DFT results

Within DFT (PBEsol), ZrPtGe [F$\bar{4}$3m] (uniaxial strain ∥ [110]: -3%, transverse dimensions constant) is found to have a ΔE vs. the undeformed cell of 14.57 meV/atom and a longitudinal stress in uniaxial tension (+) or compression (−) of -8.113 GPa. Ni$_{2}$PdO$_{6}$ [P$\bar{3}$1m] was studied in HSE06 hybrid DFT, where its calculated band-gap energy equals 2.41 eV. Within Boltzmann equation in PET-MAD, on a structure that the potential relaxed and DFT didn't, orthorhombic ZnSb [Pbca] (temperature: 300) is found to have a coherence fraction κ$_{C}$/κ$_{L}$ at 300 K (MLIP, BTE) of 5 %, a Γ$_{4ph}$/Γ$_{total}$ of heat-carrying modes (300 K, BTE, ML potential) of 9 % and a phonon mean free path at 50% cumulative lattice thermal conductivity at 300 K (BTE, machine-learning potential) of 83.4 nm. delta′-NbN [P6$_{3}$/mmc] (-1% equibiaxial strain in (0001)) was studied in r2SCAN meta-GGA, where its phonon-limited in-plane resistivity ρ$_{ab}$ at 300 K equals 19.31 micro-ohm cm, its c-axis resistivity due to electron-phonon scattering at 300 K equals 15.55 micro-ohm cm, its electron-phonon coupling strength λ equals 0.172 and its electron MFP at 300 K equals 16.52 nm. Measurements on unstrained NbN (cubic, Fm-3m) find a resistivity of 58 μΩ cm. Measurements on unstrained NbN (phase not stated) find a resistivity of 78 μΩ cm and an electron–phonon coupling constant of 0.95 (femtosecond pump-probe reflectivity). FeGa$_{2}$O$_{3}$(PO$_{4}$) [Cm] was studied in r2SCAN+U, where its largest atomic magnetic moment equals 3.91 μB, its μ$_{0M}$ equals 0.00 T and its energy of the lowest non-ferromagnetic order relative to the ferromagnetic state equals -9 meV per magnetic atom. Within r2SCAN meta-GGA, RbCl5 [Fmm2] is found to have a formation energy of -0.82 eV per atom. TiNbMoAl [F$\bar{4}$3m] was studied in DFT (PBEsol), where its minimum optical phonon frequency ω$_{min}$ at the Γ point (imaginary modes negative) equals 167.8 cm⁻¹. HfSiC$_{2}$ [P$\bar{4}$m2] (-3% uniaxial strain parallel to [100]) was studied in DFT (PBEsol), where its minimum optical phonon frequency ω$_{min}$ at the Γ point (imaginary modes negative) equals 198.7 cm⁻¹.